compound & space group & functional & remark & result \\
\hline
TiSr2GeO6 & Fm-3m, cubic & rigid-ion Morse (force field) & - & unit cell volume (Z = 4) 465.4 Å³ \\
Mo2S3Se & P3m1, trigonal & GFN1-xTB (tight binding) & doubtful: it relaxed to a cell whose proportions differ from the given one's by over 8% & cell volume V 110.7 Å³; number of formula units Z 1 \\